First-principles data

With r2SCAN, we obtain for GaBAs2 (space group R3m, #160) (-2.25% biaxial strain parallel to (0001)) a calculated smallest valence-to-conduction band gap at the same k-point of 0.810 eV.
Calculations on MgHgO2 (space group P-4m2) with HSEsol yield a calculated smallest valence-to-conduction band gap at the same k-point of 1.144 eV.